Calculated properties

CoNi2Cu2 (P-3m1) by DFT (r2SCAN) -> mean density of states in a window of roughly ±0.2 eV centred on E_F 0.789 states/eV per atom, spin polarisation of the electronic states near the Fermi level -62.93 %, max. atomic spin moment m_s 1.953 μB
MnFePd2 (I4/mmm, no. 139), lattice fixed to that of TiFePd2 by DFT (r2SCAN) -> mean density of states in a window of roughly ±0.2 eV centred on E_F 0.783 states/eV per atom, Fermi velocity averaged over the Fermi surface 3.417 10⁵ m/s, spin polarisation of the electronic states near the Fermi level -64.23 %, VRH shear modulus G 42.96 GPa, Hill Young's modulus E_H 117.7 GPa, C11 179.7 GPa
Ti4In3 (P6/mmm, no. 191) by rMS-RPBEl -> mean density of states in a window of roughly ±0.2 eV centred on E_F 0.507 states/eV per atom
NbPt2 (Fd-3m, no. 227), lattice fixed to that of NbNi2 by DFT (PBEsol) -> mean density of states in a window of roughly ±0.2 eV centred on E_F 0.750 states/eV per atom, VRH shear modulus G 321.8 GPa, Hill Young's modulus E_H 852.8 GPa, C11 1126 GPa, C12 655.8 GPa, C44 396.9 GPa
Gd3InO (Pm-3m, no. 221) by hybrid DFT (HSE06) -> mean density of states in a window of roughly ±0.2 eV centred on E_F 0.443 states/eV per atom, spin polarisation of the electronic states near the Fermi level 35.51 %, max. atomic spin moment m_s 7.073 μB
NiCu6 (Fmmm, no. 69) by DFT (PBEsol) -> mean density of states in a window of roughly ±0.2 eV centred on E_F 0.425 states/eV per atom
Ta2NbSiC4 (P3m1) by DFT (LDA) -> mean density of states in a window of roughly ±0.2 eV centred on E_F 0.481 states/eV per atom
YRh2As2 (P4/nmm), (100) surface, 4.2 Å film by MS1 -> mean density of states in a window of roughly ±0.2 eV centred on E_F 0.741 states/eV per atom
Mo2Mn2FeCoGa2 (P-4m2, no. 115) by vdW-DF-cx -> mean density of states in a window of roughly ±0.2 eV centred on E_F 0.830 states/eV per atom
Pd6Cu2Zn (Fmmm, no. 69) by r2SCAN+rVV10 -> mean density of states in a window of roughly ±0.2 eV centred on E_F 0.710 states/eV per atom
CrIr(101) surface (P4/mmm, no. 123), 8.6 Å thick by HISS -> mean density of states in a window of roughly ±0.2 eV centred on E_F 0.545 states/eV per atom
ordered Hf0.75Ti0.25P (P3m1, no. 156) by BLYP -> mean density of states in a window of roughly ±0.2 eV centred on E_F 0.347 states/eV per atom
TaSnSe2(11-20) surface (P-6m2, no. 187), 5.1 Å thick by DFT (r2SCAN) (remark: doubtful) -> mean density of states in a window of roughly ±0.2 eV centred on E_F 0.612 states/eV per atom
Ti5Pt3 (P-4m2, no. 115) by WC -> mean density of states in a window of roughly ±0.2 eV centred on E_F 0.800 states/eV per atom
shandite-type Ni3In2Se2, 4 GPa by r2SCAN+SOC -> mean density of states in a window of roughly ±0.2 eV centred on E_F 0.484 states/eV per atom
SrZn2In(11-20) surface (R3m, no. 160), 8.8 Å thick by hybrid DFT (HSE06) (remark: doubtful) -> mean density of states in a window of roughly ±0.2 eV centred on E_F 0.477 states/eV per atom
VZn2Al (P4/mmm) by DFT (PBEsol) -> mean density of states in a window of roughly ±0.2 eV centred on E_F 0.339 states/eV per atom, Fermi velocity averaged over the Fermi surface 4.379 10⁵ m/s, VRH shear modulus G 88.20 GPa, Hill Young's modulus E_H 216.8 GPa, C11 233.7 GPa, C12 82.47 GPa
ZnBiP (P3m1, no. 156) by HSE12 -> mean density of states in a window of roughly ±0.2 eV centred on E_F 0.290 states/eV per atom, Fermi velocity averaged over the Fermi surface 9.623 10⁵ m/s
ordered W0.75Mo0.25N(110) surface (Pmn2_1, no. 31), 8.1 Å thick by hybrid DFT (HSE06) -> mean density of states in a window of roughly ±0.2 eV centred on E_F 0.425 states/eV per atom
Nb2VN3 (Amm2, no. 38) by hybrid DFT (HSE06) -> mean density of states in a window of roughly ±0.2 eV centred on E_F 0.062 states/eV per atom
Ta5Rh (Cmmm) by DFT (PBEsol) -> mean density of states in a window of roughly ±0.2 eV centred on E_F 0.717 states/eV per atom, VRH shear modulus G 78.93 GPa, Hill Young's modulus E_H 212.2 GPa, Hill-averaged Poisson ratio 0.344, longitudinal acoustic velocity (polycrystalline average) 4.481 km s⁻¹, polycrystalline transverse sound velocity 2.184 km s⁻¹
Mn3Fe3Ni4 (P4/mmm, no. 123) by DFT (r2SCAN) -> mean density of states in a window of roughly ±0.2 eV centred on E_F 0.730 states/eV per atom, spin polarisation of the electronic states near the Fermi level -2.73 %, max. atomic spin moment m_s 3.420 μB
HfTiInN (P-3m1, no. 164) by DFT (r2SCAN) -> mean density of states in a window of roughly ±0.2 eV centred on E_F 0.412 states/eV per atom
CdBi2O6 (C2/m, no. 12) by DFT (PBEsol) (remark: doubtful: the average over energy may be far from the value at the Fermi level itself, and can even change the other way) -> mean density of states in a window of roughly ±0.2 eV centred on E_F 0.367 states/eV per atom